DFT (r2SCAN) gives SnAu₂Y₂ (P4₂/mnm, No. 136) a magnetic moment per atom of 0.00 μ_B/atom.

DFT (r2SCAN) gives OsMg₂N₄ (I4̄2d, No. 122) a magnetic moment per atom of 0.00 μ_B/atom.

r²SCAN+rVV10 predicts that MgKBO₃ (C2/m, No. 12) has a magnetic moment per atom of 0.00 μ_B/atom.

r²SCAN+rVV10 gives ZnSb2O4 (I222) a magnetic moment per atom of 0.00 μ_B/atom.

DFT-PBE predicts that VZrS₄ (P6̄m2, No. 187) ((0001) plane strained biaxially by +1%) has a magnetic moment per atom of 0.13 μ_B/atom.

r²SCAN+rVV10 gives CuNaO (I4/mmm, No. 139) a magnetic moment per atom of 0.00 μ_B/atom.

DFT-PBE gives HfVW (Imma) a magnetic moment per atom of 0.00 μ_B/atom.

HSE06+D3 predicts that chalcopyrite CdGeAs₂ has a magnetic moment per atom of 0.00 μ_B/atom.

r²SCAN+rVV10 predicts that InSnCl3 (Cmc21) has a magnetic moment per atom of 0.00 μ_B/atom.

HSE06+D3 predicts that double perovskite TaScBa₂O₆ has a magnetic moment per atom of 0.00 μ_B/atom.

r²SCAN+rVV10 gives ordered Zr₀.₅Ti₀.₅Te₂ (P3̄m1, No. 164) a magnetic moment per atom of 0.00 μ_B/atom.

DFT-PBE predicts that InAuCa₂ (P4/mmm, No. 123) has a magnetic moment per atom of 0.00 μ_B/atom.

r²SCAN+rVV10 predicts that URb₂O₄ (I4/mmm, No. 139) has a magnetic moment per atom of 0.00 μ_B/atom.

DFT (r2SCAN) predicts that NbFe4As2 (P42/mnm) has a magnetic moment per atom of 1.39 μ_B/atom.

r²SCAN+rVV10 predicts that Cs₂S₂O₆ (P6₃mc, No. 186) has a magnetic moment per atom of 0.00 μ_B/atom.

DFT (r2SCAN) gives Co₂FeTiP₂ (I4̄2d, No. 122) a magnetic moment per atom of 0.67 μ_B/atom.

DFT-PBE gives PrZn (Cmcm) (remark: 4f moments left out) a magnetic moment per atom of 0.00 μ_B/atom.

rev-vdW-DF2 predicts that Ag2WSe4 (I-42m) has a magnetic moment per atom of 0.00 μ_B/atom.

r²SCANh gives LiCuS (Pnma) a magnetic moment per atom of 0.00 μ_B/atom.

r²SCAN+rVV10 predicts that Cu2TiTe3 (C2/m) has a magnetic moment per atom of 0.00 μ_B/atom.

r²SCAN+rVV10 gives TaTlK₂Te₄ (I4̄2m, No. 121) a magnetic moment per atom of 0.00 μ_B/atom.

DFT (r2SCAN) gives TcInSr₂O₆ (P4/m, No. 83) a magnetic moment per atom of 0.00 μ_B/atom.

DFT (LDA) predicts that MoTiCs₂N₄ (F4̄3m, No. 216) has a magnetic moment per atom of 0.00 μ_B/atom.

DFT (r2SCAN) predicts that In₂MoTi₂Li (P4/mmm, No. 123) (remark: the magnetic order is undecided) has a magnetic moment per atom of 0.05 μ_B/atom.

r²SCANh predicts that TiO₂ (I4/mmm, No. 139) has a magnetic moment per atom of 0.00 μ_B/atom.

DFT-PBE gives SrTcSi (P4/nmm) a magnetic moment per atom of 0.00 μ_B/atom.

r²SCAN+rVV10 gives Ta₃CsTe₃ (Immm, No. 71) a magnetic moment per atom of 0.00 μ_B/atom.

DFT (r2SCAN) gives Ga₃OsLu (Pm3̄m, No. 221) a magnetic moment per atom of 0.00 μ_B/atom.

DFT (r2SCAN) gives NaIOF₂ (Cmcm, No. 63) a magnetic moment per atom of 0.00 μ_B/atom.

DFT (r2SCAN) predicts that SnNi₂Ca₆ (Immm, No. 71) has a magnetic moment per atom of 0.00 μ_B/atom.

DFT (r2SCAN) predicts that Zn₂YGe₂ (P3̄m1, No. 164) has a magnetic moment per atom of 0.00 μ_B/atom.

r²SCAN+U predicts that CrCu₃Ba₄O₈ (P4₂/mmc, No. 131) has a magnetic moment per atom of 0.00 μ_B/atom.